When P212121 Rb2S5(001) on P42/mnm SnO2(100), fit 2 is calculated with r2SCAN+rVV10, the work of separation is 0.413 J/m², the shortest distance across is 2.68 Å and the interface dipole is -1.61 eV.

When C8H7KO2Se [P21/c] is calculated with r2SCAN+rVV10, the electrons per atom (filled shells, O 2p) is 4.4, the band centre from the valence band top (filled shells, O 2p) is -4.85 eV, the electrons per atom (filled shells, Se 4p) is 4.5 and the band centre from the valence band top (filled shells, Se 4p) is -0.98 eV.

When GaLiSTe [Cc] is calculated with PET-OMat-S (machine-learned potential), the volume is 25.2 Å³ per atom.

We ran r2SCAN+rVV10 on Br6InSn2Tl [R3] and found that its energy of formation is -0.81 eV per atom.

We ran GFN1-xTB (tight binding) on Pt2S2Se4Ti [P3m1] (under biaxial strain of -1.5% in the (0001) plane) (remark: doubtful: it relaxed to a cell whose proportions differ from the given one's by over 8%) and found that its volume is 17.7 Å³ per atom.

When Al4GaRhY [P4/mmm] is calculated with r2SCAN meta-GGA, the states at the Fermi level is 0.25 per eV per atom.

When Br9Cs3Pb2 [P-3m1] is calculated with r2SCAN+rVV10, the states at the Fermi level per eV per atom of its element (Pb 6s) is 0.15, the states at the Fermi level per eV per atom of its element (Pb 6p) is 0.018 and the states at the Fermi level per eV per atom of its element (Br 4p) is 0.094.

When the (11-20) AuCuPdSn2 surface [P3m1] (4.4 Å thick film) is calculated with AM05 (remark: doubtful), the density of states within about 0.2 eV of the Fermi level is 0.464 states/eV per atom.

We ran r2SCAN meta-GGA on Co2InNb2Sb [I-42d] (remark: signs depend on the cell's orientation) and found that its second-harmonic coefficient (d14) is -88.0 pm/V.

When AgMnOSe [P4/nmm] is calculated with r2SCAN + SOC, the magnetic anisotropy constant is 0.62 MJ/m³ and the magnetic anisotropy energy is 0.29 meV per magnetic atom.

We ran HSE06 hybrid DFT on Ba2Cr7Ga2O22Sn2Zn2 [P-3m1] and found that its calculated band gap is 0.00 eV.

When the (001) surface of K3NS2O6·H2O [P-1] (ending in H over KO) is calculated with r2SCAN meta-GGA, the surface energy is 0.25 J/m².

When Mg2PN3 [Cmc21] (+1.5% uniaxial strain along [001]) is calculated with r2SCAN meta-GGA, the median energy of the optical transitions is 9.871 eV, the energy relative to the unstrained cell is 1.034 meV/atom and the uniaxial stress, positive in tension is 2.257 GPa.

We ran r2SCAN meta-GGA on KLaP2S6 [P21/c] and found that its energy of formation is -1.20 eV per atom.

When InGa3N4 [P-43m] is calculated with r2SCAN + SOC, the undoped Seebeck coefficient with scattering by density of states (900 K) is -701 μV/K.

We ran r2SCAN meta-GGA on O4SeSiSm2 [Pbcm] (evaluated at temperature T = 300 K) and found that its lattice thermal conductivity is 2.7 W/(m K), its isotopically pure lattice thermal conductivity is 2.8 W/(m K), its lattice thermal conductivity in 100 nm grains is 2.1 W/(m K), its lattice thermal diffusivity is 1.3 mm²/s, its isochoric heat capacity is 2.11 MJ/(m³ K) and its heat capacity weighted anharmonic linewidth percent of frequency is 1.6.

When 6H-Ba3O9Ru2Zn is calculated with r2SCAN and HSE06, the electronic permittivity is 5.11, the ionic permittivity is 16.2, the refractive index is 2.26, the birefringence is 0.202, the reflectance below the gap is 0.149 and the electronic polarisability is 28.3 Å³ per formula unit.

We ran AM05 on Ca2CuO3 [Immm] and found that its isotropic shear modulus is 66.1 GPa, its isotropic Young's modulus is 167 GPa, its isotropic Poisson's ratio is 0.265, its elastic constant C11 is 180 GPa, its elastic constant C12 is 32.8 GPa and its elastic constant C13 is 49.3 GPa.

When Zr3Tc2Ga [P-3m1] is calculated with Meep, on r2SCAN, the wire-grid extinction ratio at 365 nm is 41.6 dB and the wire-grid transmittance at 365 nm is 64 %.

We ran r2SCAN meta-GGA on EuRu2As2 [I4/mmm] and found that its interband ε2 (3 eV) is 10 and its interband ε2 (5 eV) is 8.3.

We ran PBEsol+U on the (100) AcOPZn surface [P4/nmm] (14.3 Å thick film) (remark: doubtful: it includes the strain energy of another functional's geometry) and found that its surface energy is 0.92 J/m².

We ran r2SCAN meta-GGA on BaCaSr2 [Fm-3m] and found that its bulk over shear modulus is 1.53, its longitudinal sound speed is 2.90 km/s, its transverse sound speed is 1.72 km/s, its mean sound speed is 1.90 km/s, its Debye temperature is 150 K and its minimum lattice thermal conductivity is 0.25 W/(m K).

When ZnSiAs2 (110) (I-42d)/AlGaAs2 (112) (P-4m2) [zincblende (110)], lattice match 3 is calculated with r2SCAN+rVV10, the work of separation is 1.77 J/m², the shortest distance across is 2.39 Å and the interface dipole is 0.11 eV.

When Al3GaLi4Pt4Ti4 [I4mm] is calculated with HSE06 hybrid DFT, the calculated band gap is 0.00 eV.